{"formula": "ordered Sc0.25Al0.75N", "sg": "Cm, monoclinic", "case": "missing scandium atom", "xc": "r²SCAN with HSE06 band edges", "remark": "further charges may be stable", "300 K emission peak width (FWHM) for capture of a VBM hole by the -2 charge state [eV]": 0.47}